Simulation summary

r2SCAN meta-GGA predicts that V4GaC2Sb [P-6m2, #187] has a mean interband ε2 from 800 to 2500 nm of 47.
G0W0 with spin-orbit coupling predicts that NaScHfO4 [Pmc21, #26] has a theoretical band gap of 6.65 eV.
r2SCAN meta-GGA gives Ba4MgSi2N6 [Fddd, #70] (at 300 K) a cubic forces at classical thermal displacements percent of harmonic of 15, a four phonon percent of heat carrying phonons scattering of 11 and a tunnelling percent of conductivity of 11.
HSE06 hybrid DFT gives orthorhombic CaHfO3 [Pnma] a theoretical least direct gap of 6.15 eV and a theoretical band gap with spin-orbit coupling of 6.09 eV.
r²SCAN+U gives SrNi2V2O8 [I41cd, #110] (at 600 K) a median free path (heat carriers) of 7.4 nm, a median speed (heat carriers) of 2.6 km/s and a median lifetime (heat carriers) of 2.9 ps.
r²SCAN+rVV10 predicts that K3CrPu2Se6 [C2/m] has an other spins edge below the valence band top of 1.26 eV and an other spins edge above the conduction band bottom of 1.10 eV.
r2SCAN meta-GGA gives Zr2Sb [I4/mmm, #139] a states at Fermi level with spin-orbit coupling of 0.63 per eV per atom.
r²SCAN+rVV10 gives ZrSeS2 [P21/m, #11] (at 600 K) a median speed (heat carriers along the worst direction) of 1.4 km/s and a median lifetime (heat carriers along the worst direction) of 36 ps.
r²SCAN+DMFT at 600 K with a fixed double counting, paramagnetic predicts that Co3Si5 [I4/m, #87] has a paramagnet's gap by DMFT of 0.0 eV, a mass enhancement by DMFT of 1.24, an electronic heat capacity coefficient γ by DMFT, per formula unit of 8.2 mJ/(mol K²), a largest instantaneous local moment along one axis by DMFT of 1.29 μB and a paramagnet's largest lasting local moment along one axis by DMFT of 0.18 μB.
DFT (PBEsol) predicts that ZrTaRu [I4mm] has a formation energy of -0.36 eV/atom.
MACE-MPA-0 (machine-learned potential) predicts that TaPd2 [Cmcm, #63] (+1.6% biaxial strain in the (001) plane, other dimensions held) (remark: doubtful) has an energy relative to the unstrained cell of 12.91 meV/atom and a mean in-plane stress, positive in tension of 7.678 GPa.
r²SCAN+U predicts that TlFeP3O9 [P1, #1] has an energy above hull of 0.0 meV/atom, a density of 3.69 g/cm³ and a formation energy with spin-orbit coupling of -2.204 eV/atom.
r2SCAN meta-GGA predicts that the (201) surface of Y2ZnS4 [Pnma] has a surface energy of 0.72 J/m2.
r²SCAN+D4+SOC gives BaAl2Se2Te2 [Cccm, #66] (-1% uniaxial strain along [100]) a volume of 32.3 Å³/atom.
HSE06+D3(BJ) predicts that a neutral Hf vacancy (next to 6 S) in Hf3Zr2S6Se4 [P3m1] (45-atom cell, from the pure elements) (remark: doubtful: it includes the strain energy of another functional's geometry) has a formation energy of 7.79 eV.
DFT (PBEsol) predicts that MgGeN2 [I-42d] has a bulk modulus of 157 GPa.